Calculated properties

At the r2SCAN level, Sr6InSi2 (Immm) shows a ρλ along the worst axis of 142 ×10⁻¹⁶ Ω m² and a spin polarisation of the current of -36 %.
According to r2SCAN, Sc2CrGa3 (P63/mmc) has a ρλ along the worst axis of 52.1 ×10⁻¹⁶ Ω m² and a spin polarisation of the current of -59 %.
According to r2SCAN, HfCuAs2 (P4/nmm) has a ρλ along the worst axis of 44.1 ×10⁻¹⁶ Ω m².
At the r2SCAN level, tetragonal La2Pt4ScSi3 (P-4m2, #115) shows a ρλ along the worst axis of 30.5 ×10⁻¹⁶ Ω m².
According to r2SCAN, trigonal AlMoSi (P3212, #153) has a ρλ along the worst axis of 24.3 ×10⁻¹⁶ Ω m².
According to r2SCAN, La3Rh2Ag2Ge4 (Immm) has a ρλ along the worst axis of 24.3 ×10⁻¹⁶ Ω m².
According to r2SCAN, tetragonal Ru5SnZr4 (P4/mmm, #123) has a ρλ along the worst axis of 308 ×10⁻¹⁶ Ω m².
According to r2SCAN, hexagonal Co6Ge4ScSi2 (P6/mmm, #191) has a ρλ along the worst axis of 45.9 ×10⁻¹⁶ Ω m².
At the r2SCAN level, rhombohedral S8Ti4Zr (R-3m, #166) shows a ρλ along the worst axis of 40.6 ×10⁻¹⁶ Ω m² and a spin polarisation of the current of -22 %.
According to r2SCAN, monoclinic CoGaLa (P21/c, #14) has a ρλ along the worst axis of 38.8 ×10⁻¹⁶ Ω m².
According to r2SCAN, trigonal Mg3Ni2Rh (P-3m1, #164) has a ρλ along the worst axis of 18.7 ×10⁻¹⁶ Ω m².
According to r2SCAN, NiCu3Zn2 (C2/m) has a ρλ along the worst axis of 15.5 ×10⁻¹⁶ Ω m².
At the r2SCAN level, Sr2IrIn3 (P63/mmc) shows a ρλ along the worst axis of 32.3 ×10⁻¹⁶ Ω m².
At the r2SCAN level, monoclinic Co5Cr (Cm, #8) shows a ρλ along the worst axis of 12.5 ×10⁻¹⁶ Ω m² and a spin polarisation of the current of -4 %.
At the r2SCAN level, trigonal Rh3ZnZr2 (P-3m1, #164) shows a ρλ along the worst axis of 14.8 ×10⁻¹⁶ Ω m².
According to r2SCAN, monoclinic Ba3BiO9Pd2 (C2/c, #15) has a ρλ along the worst axis of 66.2 ×10⁻¹⁶ Ω m².